First-principles data

SrAu2As2 (100) in P4/nmm, No. 129 (t_film = 9.0 Å) was studied in PBE, where its electron work function equals 4.18 eV.

Within RPBE, a (001) film of W (about 8 Å thick, with In for the outermost W) is found to have an electron work function of 4.30 eV.

Within WC, a sheet of Hf2ZrTaSe8 (+1% uniaxial strain in its plane, at right angles to a shortest lattice vector) is found to have an electron work function of 5.14 eV.

Al2NP (10-10) in R-3m, No. 166 (t_film = 5.5 Å) was studied in PBE+D3(BJ), where its electron work function equals 4.56 eV.